Simulation summary

1. PdBi (P21/c): r²SCAN electronic DOS at the Fermi energy 0.44 per eV per atom
2. Br1 Dy1 Mo1 O4 (No. 2): HSE06 electronic contribution to the dielectric constant 3.61, refraction index 1.90, birefringence 0.098, reflectivity below the band gap 0.096, αe 13.7 Å³ per formula unit
3. In2SnSiO6 (P31m): MACE-MPA-0 (machine-learned potential) formation enthalpy -1.81 eV per atom
4. InAlP2 (I-42d), In 3d core level, reference: indium, in space group 139: r²SCAN core-level binding energy referenced to the VBM 443.64 eV, core-level shift -0.26 eV, initial-state core-level shift -0.93 eV, final-state relaxation component of ΔBE 0.67 eV
5. GaSiO3 (P21), temperature: 300: Boltzmann equation in the hybrid HSE06 direction-averaged lattice thermal conductivity κ_lat at room temperature from the HSE06 phonon BTE 3.58 W/m·K, lowest directional lattice thermal conductivity at room temperature from the Boltzmann transport equation with HSE06 2.90 W/m·K, ratio of κL along the most conductive direction to that along the least conductive at room temperature (Boltzmann transport, HSE06) 1.47, mean relative phonon linewidth at room temperature (HSE06) 2.3 %, coherence fraction κC/κL at room temperature (HSE06, BTE) 10.32 %
6. Sr0.9Ca0.1WO4 (No. 88), random substitutional alloy: r²SCAN ΔH_mix 2.1 meV atom⁻¹, enthalpic interaction parameter 0.138 eV per shared site, density 6.31 g/cm^3, relative excess volume V^E/V_Vegard 0.1 %
7. SrCo4O8 (C2/m): r2SCAN+U energy above the ground-state hull 29 meV atom⁻¹, density 4.68 g/cm^3
8. yttrium lutetium tantalum nitride YLuTa2N4 (No. 164), m/n superlattice, m = 3, n = 3: PBEsol mean atomic volume 11.6 A^3/atom
9. ordered Ba0.2Sr0.8TiO3 (No. 123): HSE06 formation enthalpy -3.26 eV per atom
10. B36 C1 Mg3 Si9 (No. 160), positive charge carriers (holes): HSE06 + spin-orbit coupling maximum PF/τ at room temperature 12 ×10¹⁰ W/(m K² s), maximum PF/τ at 600 K 22 ×10¹⁰ W/(m K² s), maximum PF/τ at 900 K 33 ×10¹⁰ W/(m K² s)
11. barium zinc arsenide BaZn2As2 (No. 164), ε_biax = -1% in the (0001) plane: r²SCAN unit cell dimension a 4.239 Å, lattice constant c 7.635 Å, density 5.840 g/cm^3, mean NN distance 2.691 Å, shortest center-to-vertex distance in the Zn coordination polyhedron 2.546 Å, maximum first-shell bond length around zinc 2.593 Å
12. LiBiS (P21/m): rSCAN (remark: doubtful: it includes the strain energy of another functional's geometry) formation enthalpy -0.81 eV per atom
13. lanthanum germanide LaGe2 (No. 65): r²SCAN interband ε2 at 0.5 eV 44, interband ε2 at 0.75 eV 31, interband ε2 at 1 eV 27, interband ε2 at 1.25 eV 28, interband ε2 at 1.5 eV 21, interband ε2 at 2 eV 14
14. silver copper fluoride Ag2Cu3F8 (No. 12), (110) surface plane, 10.2 Å thick film: PBEsol valence band maximum below the vacuum level 6.45 eV
15. calcium tin telluride CaSn4Te5 (No. 71), electrons as charge carriers: HSE06 + spin-orbit coupling maximum PF/τ at room temperature 13 ×10¹⁰ W/(m K² s), maximum PF/τ at 600 K 47 ×10¹⁰ W/(m K² s), maximum PF/τ at 900 K 95 ×10¹⁰ W/(m K² s)
16. Ti3SiC2(0001) on YH2(111): r2SCAN+rVV10 W_sep 2.44 J m-2, shortest interfacial contact distance 2.78 Å, interfacial contact potential 2.19 eV
17. Nb-W-Mo compound NbWMo2 (No. 123): r²SCAN EFG tensor eigenvalue Vzz for Mo 3.34 ×10²¹ V/m², asymmetry parameter of the electric field gradient at Mo 0.88, Mo quadrupolar coupling magnitude 1.78 MHz, highest Mo NQR frequency 0.479 MHz
18. C5H2BrI2N (No. 62): r2SCAN+rVV10 Br quadrupolar coupling magnitude 587 MHz, highest Br NQR frequency 294 MHz
19. CaSnO3 (I4/mcm): Meep, on r2SCAN with the gap of HSE06 efficiency of one zone of a flat lens at a wavelength of 532 nm 22.5 %
20. yttrium indium sulfide YInS3 (No. 11): r2SCAN+rVV10 average on-site harmonic force constant for yttrium 138 N/m, average on-site harmonic force constant for indium 148 N/m, average on-site harmonic force constant for sulfur 116 N/m
21. Co2Si(101) on Bi2Te3(0001): r2SCAN+rVV10 (remark: this method failed a lab check: work of separation) W_sep 1.71 J m-2
22. Ca-Au-Zn-Sn compound Ca2Au4Zn3Sn (No. 115): r²SCAN single-crystal elastic constant C11 86.5 GPa, single-crystal elastic constant C12 62.0 GPa, single-crystal elastic constant C13 81.8 GPa, single-crystal elastic constant C33 111 GPa, single-crystal elastic constant C44 18.0 GPa, single-crystal elastic constant C66 15.5 GPa
23. potassium lithium titanium selenide K2Li2TiSe4 (No. 12): PBEsol K0 34 GPa
24. ordered PbZr0.8Ti0.2O3 (No. 8), self-localized electron: r²SCAN self-trapping energy EST 0.76 eV, level position below the CBM 1.81 eV, strain energy of the distorted lattice 1.05 eV, activation energy for hopping 0.18 eV